| Compound | Symmetry | Theory | Remark | Result |
|---|---|---|---|---|
| CdCs₂Ge₃S₈ | P2₁2₁2₁, orthorhombic | DFT (PBE) | - | volume of the conventional unit cell (56 atoms) 1800 Å³ |
| ordered PdGe₀.₅Si₀.₅ | Fm3̄m, cubic | MACE-MPA-0 (machine-learned potential) | - | volume of the unit cell (16 atoms) 242.3 Å³ |
| MgO₄SiZn | Imma, orthorhombic | r2SCAN meta-GGA | - | cell volume V 267.7 Å³; number of atoms in the cell 28 |
| KAcZnS3 | P21/m | r2SCAN+rVV10 | - | cell volume 348.4 Å³; number of formula units Z 2 |
| Ca₃Cu₂Sb₄Zn₂ | P3̄m1, trigonal | r2SCAN meta-GGA | - | unit cell volume 267.4 Å³; number of atoms in the cell 11; volume per atom 24.31 Å³ |
| BaNi2Pb2O7 | I4/mmm | HSE06 hybrid DFT | not the ground state | unit-cell volume (24 atoms) 317.8 Å³ |
| B₂Cu₂Se₅Zn | C2, monoclinic | HSE06 hybrid DFT | - | conventional cell volume (Z = 2) 362.8 Å³ |
| Ba4AsSbBr2 | P2/m | HSE06 hybrid DFT | - | volume of the conventional unit cell (8 atoms) 328.2 Å³ |
| B₂Ru₂Th | Fddd, orthorhombic | DFT (PBEsol) | - | unit cell volume (Z = 8) 582.0 Å³; volume per atom 14.55 Å³ |
| O₆Ti₂Zr | P1, triclinic | HSE06 hybrid DFT | - | volume of the conventional unit cell (Z = 4) 389.5 Å³ |
| AlAs₂B | R3m, rhombohedral | DFT-LDA | - | volume of the conventional unit cell (hexagonal axes) 214.0 Å³; number of formula units Z 3; volume per atom 17.83 Å³ |
| CaMg5Ga2 | Immm | DFT (PBEsol) | - | unit cell volume 361.2 Å³; number of atoms in the cell 16 |
| wurtzite-stannite copper cadmium germanium sulfide | - | r2SCAN-L | - | conventional cell volume 319.7 Å³; number of formula units Z 2 |
| AuCu3-type Tl₃Y | Pm3̄m, cubic | WC | - | unit cell volume 102.7 Å³; number of formula units Z 1 |
| AlCu₄Sc₅ | P4/mmm, tetragonal | DFT (PBEsol) | - | unit cell volume 170.1 Å³; number of formula units Z 1 |
| Mn2ZnAs2 | P42/nmc | r2SCAN meta-GGA | - | unit cell volume (10 atoms) 201.3 Å³ |
| Th2Se5 | Pbcn | r2SCAN meta-GGA | - | volume of the conventional unit cell 691.6 Å³; number of atoms in the cell 28 |
| Ag₇Al₂Ge₂Ni₅Zn₂ | P4/mmm, tetragonal | r2SCAN meta-GGA | - | unit cell volume 254.2 Å³; number of atoms in the cell 18 |
| MoN₆Ta₅ | P6̄, hexagonal | DFT (PBEsol) | - | cell volume 133.4 Å³; number of formula units Z 1 |
| Mn4Co2SnSi | P-4m2 | PET-OMat-S (machine-learned potential) | - | unit cell volume (8 atoms) 98.17 Å³ |
| AsIn₃P₂ | P3̄m1, trigonal | DFT (PBEsol) | - | conventional cell volume (Z = 1) 126.4 Å³ |
| Au₂Hf | I4/mmm, tetragonal | LAK | - | volume of the unit cell 114.9 Å³; number of atoms in the cell 6 |
| ordered Sc₃Al₀.₅Ga₀.₅N | Fm3̄m, cubic | PET-OMat-S (machine-learned potential) | - | unit cell volume (40 atoms) 684.0 Å³ |
| InPPt₅ | P4/mmm, tetragonal | DFT (PBEsol) | - | unit cell volume (Z = 1) 108.7 Å³; volume per atom 15.54 Å³ |
| S₂Se₄TiW₂ | P3m1, trigonal | rev-vdW-DF2 | - | unit-cell volume (9 atoms) 184.9 Å³ |
| K8Zn4Ge4O15 | P21 | r2SCAN meta-GGA | - | volume of the unit cell 951.7 Å³; number of formula units Z 2 |
| Ba₂PbPd | P2₁/m, monoclinic | DFT (PBEsol) | - | volume of the unit cell 279.5 Å³; number of atoms in the cell 8; volume per atom 34.94 Å³ |
| NiSc₂Tc₃ | P6₃/mmc, hexagonal | r2SCAN meta-GGA | - | cell volume V (12 atoms) 192.0 Å³ |
| BaLiMg₂ | P4/mmm, tetragonal | r2SCAN meta-GGA | - | cell volume 132.6 Å³; number of formula units Z 1 |
| CHfPbSn | P3m1, trigonal | r2SCAN meta-GGA | - | volume of the unit cell (8 atoms) 174.0 Å³ |
| MoCoNiSi3 | R3m | DFT (PBEsol) | - | conventional cell volume (hexagonal axes, Z = 3) 240.2 Å³; volume per atom 13.35 Å³ |
| Hf₂InZr | P4/mmm, tetragonal | HISS | - | unit cell volume 90.54 Å³; number of atoms in the cell 4 |